First-principles data

GGA-PBE run on Ni₂MnZr₃Si₆ in #71 finished: magnetic moment = 0.00 μB/formula unit
r2SCAN+rVV10 run on CuAg₂AsTe₄ in #121 finished: total spin moment = 0.00 μB per formula unit
r2SCAN+rVV10 run on LiBeAl3(NO2)F13 in R3m finished: net magnetic moment = 0.00 μB per formula unit
r²SCAN run on MgCa₃Te₄ in #221 finished: total spin moment per formula unit = 0.00 μB
r²SCAN run on Al₃Au₃Sr in #59 finished: magnetic moment = 0.00 μB/formula unit
GGA-PBE run on Hf₂LuKO₆ in #31 finished: magnetic moment = 0.00 μB/formula unit
r2SCAN+rVV10 run on Cs4SnSeCl4 in P21/m finished: net magnetic moment = 0.00 μB/formula unit
r²SCAN run on Al₄Au₄Sr₃Ba₃O₁₀ in #146 finished: total magnetic moment per formula unit = 0.00 μB
rVV10 run on WNb₂TiSe₈ in #25 (remark: doubtful; another spin order may be lower) finished: magnetic moment per formula unit = 1.10 μB
r2SCAN+rVV10 run on Mo₂BaK₂O₈ in #160 finished: magnetic moment = 0.00 μB/formula unit
WC run on CoRh₄Ti₅ in #123 (remark: doubtful) finished: net moment per formula unit = 0.62 μB
r²SCAN run on SiB5C in C2/m finished: net moment per formula unit = 0.00 μB
r2SCAN+rVV10 run on AlNiNb in #63 (remark: the magnetic order is undecided) finished: net moment per formula unit = 0.8 μB
r²SCAN run on AgMoO₆As in #19 finished: magnetic moment = 0.00 μB/formula unit
GGA-PBEsol run on NiAg in R-3m finished: total spin moment = 0.32 μB/formula unit
r²SCAN run on ZrCa₂O₃ in #11 finished: total spin moment = 0.00 μB per formula unit